First-principles data

With DFT (r2SCAN), we obtain for Co2Ni5Pt5 in No. 12 a formation energy relative to the convex hull of 19 meV atom⁻¹, a cohesive energy E_c of 5.20 eV atom⁻¹, an electronic density of states at the Fermi level N(E_F) of 0.85 per eV per atom, a bare electronic specific heat coefficient γ of 23.9 mJ/(mol K²), a density of 15.02 g/cm^3 and a SOC-corrected formation energy of -0.102 eV atom⁻¹.
Calculations on Ba2RhVO6 in No. 225 with PET-OMAD-S (machine-learned potential) yield a lowest optical-branch frequency at the BZ center (negative for an imaginary mode) of 132.9 cm⁻¹, an average linear thermal expansion coefficient at 300 K of 11.50 ppm/K, an average Grüneisen parameter at 300 K of 2.197, an isobaric heat capacity at 300 K of 208.2 J/(mol K) and a S at 298.15 K of 215.1 J/(mol K).